Calculated properties

According to DFT (r2SCAN), CsMo2O8Sc [P-3m1] has an isochoric heat capacity (50 K) of 70 J/(mol K), an isochoric heat capacity (100 K) of 127 J/(mol K), an isochoric heat capacity (200 K) of 194 J/(mol K), an isochoric heat capacity (298 K) of 228 J/(mol K), an isochoric heat capacity (600 K) of 272 J/(mol K) and an isochoric heat capacity (1000 K) of 289 J/(mol K).
According to DFT (r2SCAN), H12K2N6Zr [R-3c] has an isochoric heat capacity (50 K) of 67 J/(mol K), an isochoric heat capacity (100 K) of 128 J/(mol K), an isochoric heat capacity (200 K) of 218 J/(mol K), an isochoric heat capacity (298 K) of 279 J/(mol K), an isochoric heat capacity (600 K) of 363 J/(mol K) and an isochoric heat capacity (1000 K) of 414 J/(mol K).
According to DFT (r2SCAN), Ag6RhF12 [R-3] has an isochoric heat capacity (50 K) of 148 J/(mol K), an isochoric heat capacity (100 K) of 276 J/(mol K), an isochoric heat capacity (200 K) of 388 J/(mol K), an isochoric heat capacity (298 K) of 428 J/(mol K), an isochoric heat capacity (600 K) of 462 J/(mol K) and an isochoric heat capacity (1000 K) of 469 J/(mol K).
At the r²SCAN+rVV10 level, Al2SSe2 [Imm2] shows an isochoric heat capacity (50 K) of 30.0 J/(mol K), an isochoric heat capacity (100 K) of 62.0 J/(mol K), an isochoric heat capacity (200 K) of 95.5 J/(mol K), an isochoric heat capacity (298 K) of 109.0 J/(mol K), an isochoric heat capacity (600 K) of 120.5 J/(mol K) and an isochoric heat capacity (1000 K) of 123.0 J/(mol K).
According to DFT (r2SCAN), BiNbO4 [C2/c] has an isochoric heat capacity (50 K) of 27.0 J/(mol K), an isochoric heat capacity (100 K) of 57.6 J/(mol K), an isochoric heat capacity (200 K) of 98.4 J/(mol K), an isochoric heat capacity (298 K) of 118.8 J/(mol K), an isochoric heat capacity (600 K) of 139.8 J/(mol K) and an isochoric heat capacity (1000 K) of 145.8 J/(mol K). In experiments on BiNbO4 (phase not stated), the heat capacity is 121.3 J/(mol K) (298.15 K).
At the r²SCAN+rVV10 level, CaIn4S8Sn [R3m] shows an isochoric heat capacity (50 K) of 108 J/(mol K), an isochoric heat capacity (100 K) of 214 J/(mol K), an isochoric heat capacity (200 K) of 301 J/(mol K), an isochoric heat capacity (298 K) of 325 J/(mol K), an isochoric heat capacity (600 K) of 343 J/(mol K) and an isochoric heat capacity (1000 K) of 347 J/(mol K).
At the DFT (r2SCAN) level, Ca2Ge3Pt [P6/mmm] shows an isochoric heat capacity (50 K) of 52.2 J/(mol K), an isochoric heat capacity (100 K) of 102.6 J/(mol K), an isochoric heat capacity (200 K) of 134.4 J/(mol K), an isochoric heat capacity (298 K) of 142.2 J/(mol K), an isochoric heat capacity (600 K) of 147.6 J/(mol K) and an isochoric heat capacity (1000 K) of 148.8 J/(mol K).
At the DFT (r2SCAN) level, Cd3O4Zn [P-43m] shows an isochoric heat capacity (50 K) of 51.2 J/(mol K), an isochoric heat capacity (100 K) of 88.0 J/(mol K), an isochoric heat capacity (200 K) of 141.6 J/(mol K), an isochoric heat capacity (298 K) of 167.2 J/(mol K), an isochoric heat capacity (600 K) of 190.4 J/(mol K) and an isochoric heat capacity (1000 K) of 196.0 J/(mol K).